Calculations on Rh$_{2}$Co$_{4}$O$_{9}$ [P-3c1, trigonal] (temperature: 300) with HSE yield a lattice thermal conductivity (LTC) along the highest-LTC direction, HSE06-BTE, 300 K of 61.62 W/mK, an average lattice thermal conductivity without isotope scattering at 300 K from the Boltzmann transport equation using HSE06 of 61.62 W/mK, a HSE06-BTE ratio of four-phonon to total scattering for heat-conducting modes at T = 300 K of 1.0 %, a phonon MFP at 50% of cumulative κ$_{L}$ at 300 K from the HSE06 Boltzmann transport equation of 197.8 nm, an aa component of the lattice thermal conductivity tensor at 300 K (phonon Boltzmann equation, DFT-HSE06) of 61.62 W/mK and a κ$_{L}$ along b at 300 K (BTE, HSE06) of 61.62 W/mK. Calculations on ScGa2RhO6 [P-1] with HSE yield a lattice thermal conductivity (LTC) along the highest-LTC direction, HSE06-BTE, 300 K of 32.49 W/mK. With HSE, we obtain for TaLiTeO$_{6}$ [R3, rhombohedral] a lattice thermal conductivity (LTC) along the highest-LTC direction, HSE06-BTE, 300 K of 15.16 W/mK. With HSE, we obtain for Cu3TaSe2S2 [Cmm2] a lattice thermal conductivity (LTC) along the highest-LTC direction, HSE06-BTE, 300 K of 4.99 W/mK. With HSE, we obtain for Al$_{10}$ZnO$_{16}$ [R3m, rhombohedral] a lattice thermal conductivity (LTC) along the highest-LTC direction, HSE06-BTE, 300 K of 21.66 W/mK. With HSE, we obtain for ZnO [F-43m, cubic] (temperature: 300, grain: 20) a lattice thermal conductivity (LTC) along the highest-LTC direction, HSE06-BTE, 300 K of 59.90 W/mK, an average lattice thermal conductivity without isotope scattering at 300 K from the Boltzmann transport equation using HSE06 of 67.25 W/mK, a HSE06-BTE ratio of four-phonon to total scattering for heat-conducting modes at T = 300 K of 11.2 %, a phonon MFP at 50% of cumulative κ$_{L}$ at 300 K from the HSE06 Boltzmann transport equation of 158.3 nm, an aa component of the lattice thermal conductivity tensor at 300 K (phonon Boltzmann equation, DFT-HSE06) of 59.90 W/mK and a κ$_{L}$ along b at 300 K (BTE, HSE06) of 59.90 W/mK. When ZnO (wurtzite, P63mc) is measured, the thermal conductivity is 60 W/(m K) (in the basal plane). Calculations on Zn$_{2}$CsGeP$_{3}$ [Ama2, orthorhombic] (temperature: 300) with HSE yield a lattice thermal conductivity (LTC) along the highest-LTC direction, HSE06-BTE, 300 K of 3.15 W/mK, an average lattice thermal conductivity without isotope scattering at 300 K from the Boltzmann transport equation using HSE06 of 3.02 W/mK, a 4-phonon to total scattering rate ratio τ$_{4ph}$⁻¹/τ$_{tot}$⁻¹ for heat-carrying modes at 300 K (HSE06) of 8 %, a phonon MFP at 50% of cumulative κ$_{L}$ at 300 K from the HSE06 Boltzmann transport equation of 48.9 nm, an aa component of the lattice thermal conductivity tensor at 300 K (phonon Boltzmann equation, DFT-HSE06) of 2.77 W/mK and a κ$_{L}$ along b at 300 K (BTE, HSE06) of 3.15 W/mK. Calculations on dolomite-type SrSnB$_{2}$O$_{6}$ with HSE yield a lattice thermal conductivity (LTC) along the highest-LTC direction, HSE06-BTE, 300 K of 8.95 W/mK.